r2SCAN+rVV10 gives tetragonal La$_{2}$Co$_{2}$S$_{5}$ (P$\bar{4}$m2) a cell volume V of 1603 Å³, a number of atoms in the cell of 72 and a volume per atom of 22.26 Å³.
PET-OMat-S (machine-learned potential) gives monoclinic YRhNi$_{2}$ (C2/m) a cell volume V of 120.5 Å³ and a number of formula units Z of 2.
DFT-r2SCAN predicts that orthorhombic ScUS$_{3}$ (Cmcm) has a volume of the unit cell of 423.8 Å³, a number of formula units Z of 4 and a volume per atom of 21.19 Å³.
DFT-PBEsol gives cubic monostrontium ruthenate (Pm$\bar{3}$m) a unit cell volume of 59.83 Å³, a number of formula units Z of 1 and a volume per atom of 11.97 Å³.
PBEsol+D3(BJ) predicts that antifluorite dipotassium monosulfide has a unit cell volume of 372.3 Å³, a number of formula units Z of 4 and a volume per atom of 31.02 Å³.
DFT-PBEsol gives cubic TiBi (P2$_{1}$3) a cell volume (Z = 4) of 167.6 Å³.
DFT-r2SCAN predicts that tetragonal lithium calcium orthosilicate (I$\bar{4}$2m) has a cell volume (16 atoms) of 163.4 Å³.
rVV10 predicts that triclinic C$_{10}$H$_{7}$Sb$_{3}$ (P$\bar{1}$) has a unit cell volume (Z = 2) of 598.0 Å³.
DFT-PBEsol gives Ta2CrMo2Fe (C2/m) a conventional cell volume of 178.4 Å³ and a number of formula units Z of 2.
DFT-r2SCAN gives La2PoTe (P4/mmm) a conventional cell volume (4 atoms) of 141.9 Å³.
DFT-PBE predicts that orthorhombic Ga$_{3}$AsSb$_{2}$ (Imm2) has a unit cell volume of 334.1 Å³, a number of formula units Z of 2 and a volume per atom of 27.85 Å³.
DFT-r2SCAN gives hexagonal diamond elemental silicon a unit-cell volume (4 atoms) of 80.66 Å³.